With DFT (PBEsol), we obtain for Hf4ZrTiN2 [Cmmm] (1 + 1 superlattice) a formation enthalpy of -1.0 eV atom⁻¹. With r2SCAN meta-GGA, we obtain for SrPtGa4 [Cmcm, no. 63] a formation enthalpy of -0.6 eV atom⁻¹. With r2SCAN meta-GGA, we obtain for V2O2(CN2) [P-3m1, no. 164] a formation enthalpy of -1.4 eV atom⁻¹. Calculations on Na3Cu3P2S8 [P1] with LAK (remark: doubtful: it includes the strain energy of another functional's geometry) yield a formation enthalpy of -0.8 eV atom⁻¹.